DFT results

We ran r2SCAN on Mo<sub>4</sub>Fe<sub>3</sub> [P6/mmm, #191] and found that its worst-axis resistivity scaling figure of merit ρ<sub>0</sub> × λ is 13.9 ×10⁻¹⁶ Ω m².